Simulation summary

According to MACE-MPA-0 (machine-learned potential), Ru$_3$Co$_4$Ga (P4/mmm, no. 123) has a unit cell volume of 99.60 Å³ and a number of formula units Z of 1.
According to r²SCAN, Cs2CdZn2O4 (C2/m) has a volume of the conventional unit cell (18 atoms) of 314.1 Å³.
At the MACE-MPA-0 (machine-learned potential) level, Nb$_2$Ni$_3$ (P4/nmm, no. 129) shows a volume of the conventional unit cell of 138.8 Å³ and a number of formula units Z of 2.
At the r²SCAN level, In5Sb (P-62m) shows a conventional cell volume of 161.2 Å³ and a number of atoms in the cell of 6.
According to r²SCAN, ZrCoRuIn (F-43m) has a unit cell volume of 259.0 Å³ and a number of formula units Z of 4.
At the SevenNet-l3i5 (machine-learned potential) level, CaCdZn$_4$O$_6$ (Cm, no. 8) shows a cell volume (24 atoms) of 335.9 Å³ and a volume per atom of 13.99 Å³.
At the r²SCAN level, barium silicide (BaSi$_2$) (C2/m, no. 12) shows a unit cell volume of 311.6 Å³, a number of atoms in the cell of 12 and a volume per atom of 25.96 Å³.
According to PBEsol, rocksalt indium(III) nitride has a unit cell volume (Z = 4) of 100.5 Å³.
According to r2SCAN+rVV10, TlCaI3 (Cmcm) has a unit cell volume of 778.6 Å³ and a number of atoms in the cell of 20.
At the r²SCAN level, Cu$_2$CdIn$_2$Se$_3$S$_2$ (Cm, no. 8) shows a unit cell volume (20 atoms) of 478.8 Å³ and a volume per atom of 23.94 Å³.
At the SevenNet-0 (machine-learned potential) level, Sc$_3$WRu$_4$ (P4/mmm, no. 123) shows a unit cell volume of 129.4 Å³ and a number of atoms in the cell of 8.
According to PBEsol, Ce3CrN (Pm-3m) (remark: doubtful) has a volume of the conventional unit cell (5 atoms) of 108.1 Å³ and a volume per atom of 21.63 Å³.